With r2SCAN, harmonic, we obtain for tetragonal AgZn2InTe4 (I-42m) a max. phonon freq. (r2SCAN) of 189 cm⁻¹, a softest cell-doubling zone-boundary phonon in r2SCAN (imaginary frequencies given as negative) of 33 cm⁻¹, an upper edge divided by lower edge of the lowest-frequency gap in the r2SCAN phonon spectrum (set to 1 without a gap) of 1.06, a 1D u_rms(In) at 0 K (r2SCAN) of 0.0429 Å, an In phonon band center from r2SCAN of 117 cm⁻¹ and an average force constant of the In atoms from the r2SCAN meta-GGA of 116 N/m.
Calculations on tetragonal KPt4Ge2 (P42/mnm) with r2SCAN, harmonic yield a max. phonon freq. (r2SCAN) of 241 cm⁻¹, a softest cell-doubling zone-boundary phonon in r2SCAN (imaginary frequencies given as negative) of 39 cm⁻¹, an upper edge divided by lower edge of the lowest-frequency gap in the r2SCAN phonon spectrum (set to 1 without a gap) of 1, a 1D u_rms(Ge) at 0 K (r2SCAN) of 0.0395 Å, a Ge phonon band center from r2SCAN of 173 cm⁻¹ and an average force constant of the Ge atoms from the r2SCAN meta-GGA of 139 N/m.
With r2SCAN, harmonic, we obtain for rhombohedral Sc6MoO12 (R-3) a max. phonon freq. (r2SCAN) of 808 cm⁻¹, a softest cell-doubling zone-boundary phonon in r2SCAN (imaginary frequencies given as negative) of 68 cm⁻¹, an upper edge divided by lower edge of the lowest-frequency gap in the r2SCAN phonon spectrum (set to 1 without a gap) of 1.04 and a volumetric heat capacity at 298 K in the harmonic approximation (r2SCAN) of 2.761 MJ/(m³·K).
With r2SCAN, harmonic, we obtain for tetragonal Mn3Co4Ge (I4/mmm) a max. phonon freq. (r2SCAN) of 322 cm⁻¹, a softest cell-doubling zone-boundary phonon in r2SCAN (imaginary frequencies given as negative) of 119 cm⁻¹, an upper edge divided by lower edge of the lowest-frequency gap in the r2SCAN phonon spectrum (set to 1 without a gap) of 1 and a volumetric heat capacity at 298 K in the harmonic approximation (r2SCAN) of 3.251 MJ/(m³·K).
Calculations on monoclinic FeCo6 (C2/m) with r2SCAN, harmonic yield a max. phonon freq. (r2SCAN) of 305 cm⁻¹, a softest cell-doubling zone-boundary phonon in r2SCAN (imaginary frequencies given as negative) of 109 cm⁻¹, an upper edge divided by lower edge of the lowest-frequency gap in the r2SCAN phonon spectrum (set to 1 without a gap) of 1 and a volumetric heat capacity at 298 K in the harmonic approximation (r2SCAN) of 3.413 MJ/(m³·K).